Simulation summary

* Mg₆Si₂NF [Fm-3m], -0.8% biaxial strain in the (111) plane: LDA ΔE vs. the undeformed cell 1.049 meV atom⁻¹, average in-plane stress (σxx + σyy)/2 (tensile > 0) -1.328 GPa
* wurtzite aluminium nitride [P6₃mc], complex of a Zr substitutional on Al and a B substitutional on Al: HSE06 magnetic moment (q = +2) 1 Bohr magnetons, magnetic moment (q = +1) 0 Bohr magnetons, magnetic moment (q = 0) 1 Bohr magnetons, magnetic moment (q = -1) 2 Bohr magnetons
* Cs₂PaI₈ [C2/m]: r2SCAN+rVV10 transport spin polarisation -3 %
* germanous oxide [Pmn2₁]: r2SCAN+rVV10 me* along a 0.36 mₑ, electron m* (∥ b) 0.44 mₑ, electron effective mass me* along the c direction 0.46 mₑ